Calculated properties

Al2FeGaHf3Rh2 (Imm2) / r2SCAN / ΔE_hull: 63 meV atom⁻¹ / cohesion energy: 5.66 eV per atom / density of states at the Fermi level: 0.39 per eV per atom / γ_band: 8.28 mJ/(mol K²) / theoretical density: 10.36 g/cc / formation energy with SOC: -0.701 eV per atom